Calculated properties

Within HSEsol, TlAgTe2 (I-4m2) is found to have a unit cell volume of 224.8 Å³ and a number of formula units Z of 2. Ca3Ag2Zn2P4 (P-3m1) was studied in r2SCAN, where its unit cell volume equals 222.6 Å³ and its number of formula units Z equals 1. Within r2SCAN0, Cs2PtCl2Br2 (Pmm2) is found to have a unit cell volume (7 atoms) of 277.8 Å³ and a volume per atom of 39.68 Å³. ordered BeI1.5Br0.5 (Cm, monoclinic) was studied in PBE+D3(BJ), where its unit cell volume equals 383.6 Å³, its number of atoms in the cell equals 12 and its volume per atom equals 31.97 Å³. tin zirconium oxide (SnZr3O8) (Amm2, orthorhombic) was studied in PET-OMat-S (machine-learned potential), where its unit cell volume (24 atoms) equals 281.0 Å³. Within SevenNet-0 (machine-learned potential), the Mo-Pd-Pt compound Mo4Pd7Pt (C2, monoclinic) is found to have a unit cell volume (Z = 2) of 366.1 Å³. BaSrPtGe (R3m) was studied in SevenNet-l3i5 (machine-learned potential), where its unit cell volume (hexagonal axes, Z = 3) equals 444.4 Å³ and its volume per atom equals 37.03 Å³. iron iridium arsenide (FeIrAs4) (P2/m, monoclinic) was studied in r2SCAN, where its unit cell volume equals 98.46 Å³, its number of atoms in the cell equals 6 and its volume per atom equals 16.41 Å³. the Nb-Ru-In-Sn compound NbRuIn2Sn3 (Pmmm, orthorhombic) was studied in r2SCAN, where its unit cell volume equals 159.1 Å³ and its number of formula units Z equals 1. Hg4SSe3 (P-43m, cubic) was studied in revPBE, where its unit cell volume equals 246.9 Å³ and its number of formula units Z equals 1. potassium nickel oxide (K2NiO2) (I4/mmm, tetragonal) was studied in r2SCAN+rVV10, where its unit cell volume (Z = 2) equals 191.8 Å³. Within r2SCAN+rVV10, KTiVO5 (Pmn21) is found to have a unit cell volume of 222.1 Å³ and a number of formula units Z of 2. Within r2SCAN+rVV10, ordered GeTe0.2Se0.8 (C2/m, monoclinic) is found to have a unit cell volume (20 atoms) of 455.0 Å³. lanthanum copper zinc arsenide (LaCuZnAs2) (P3m1, trigonal) was studied in r2SCAN, where its unit cell volume equals 105.8 Å³ and its number of formula units Z equals 1. AlGaO3 (R-3) was studied in PBEsol, where its unit cell volume (hexagonal axes, Z = 6) equals 274.2 Å³. indium tantalum fluoride (In7Ta4F24) (P-1, triclinic) was studied in r2SCAN, where its unit cell volume (Z = 1) equals 617.0 Å³. Within r2SCAN, nickel beryllium oxide (NiBe3O) (P-4m2, tetragonal) is found to have a unit cell volume (Z = 16) of 630.4 Å³ and a volume per atom of 7.880 Å³. cadmium palladium oxide (CdPd3O4) (Pm-3n, cubic) was studied in PBE, where its unit cell volume equals 197.0 Å³ and its number of atoms in the cell equals 16. Within PBEsol, the Zr-Ga compound Zr3Ga (Pm-3m, cubic) is found to have a unit cell volume of 79.29 Å³, a number of formula units Z of 1 and a volume per atom of 19.82 Å³. SbGaAs2 (Cm) was studied in MACE-MPA-0 (machine-learned potential), where its unit cell volume (24 atoms) equals 652.4 Å³ and its volume per atom equals 27.18 Å³. ordered TiP0.5Sb0.5 (P6_3/mmc, hexagonal) was studied in MS2, where its unit cell volume equals 141.7 Å³ and its number of atoms in the cell equals 8. NaBeF3 (P212121) was studied in r2SCAN+rVV10, where its unit cell volume (Z = 4) equals 226.2 Å³. Within PBE, cubic perovskite BaO3Zr is found to have a unit cell volume (5 atoms) of 75.38 Å³. the In-Al-Bi compound InAl3Bi4 (I-42m, tetragonal) was studied in r2SCAN, where its unit cell volume equals 539.8 Å³, its number of formula units Z equals 2 and its volume per atom equals 33.74 Å³. SiC (P-3m1) was studied in HSE06, where its unit cell volume (24 atoms) equals 249.4 Å³. gold antimonide (AuSb2) (P-3m1, trigonal) was studied in r2SCAN+rVV10, where its unit cell volume equals 73.44 Å³ and its number of formula units Z equals 1. Within PBE, YGa3O6 (R3) is found to have a unit cell volume (hexagonal axes) of 332.3 Å³ and a number of atoms in the cell of 30. beta-Fe2O5P was studied in PBEsol, where its unit cell volume (Z = 4) equals 354.1 Å³. the Sc-Zr-Al compound Sc3ZrAl2 (P4/mmm, tetragonal) was studied in r2SCAN, where its unit cell volume equals 125.0 Å³ and its number of formula units Z equals 1. UNiZn (P-62m) was studied in r2SCAN, where its unit cell volume (9 atoms) equals 152.0 Å³ and its volume per atom equals 16.89 Å³. Within r2SCAN, La4RuIr2 (C2/m) is found to have a unit cell volume (Z = 2) of 357.1 Å³. Within HSEsol, lead titanium oxide (Pb3TiO5) (P2_1, monoclinic) is found to have a unit cell volume (Z = 2) of 316.1 Å³.